First-principles data

When the (101) surface plane of CdSiN2 (I-42d, No. 122) (terminated by half a layer of N, with Cd beneath) is calculated with DFT (r2SCAN), the occupied surface-state energy referenced to the valence band top is 0.34 eV, the depth of empty surface states below the conduction band minimum is 0.26 eV and the mean of the two principal surface stresses (tension positive) is -0.1 N/m.
When zirconium phosphate sulfate (Cc, No. 9) is calculated with hybrid DFT (HSE06), the ε_inf is 2.66, the n is 1.63, the Δn is 0.025, the sub-gap reflectivity R is 0.057 and the clamped-ion polarisability is 22.3 Å³ per formula unit.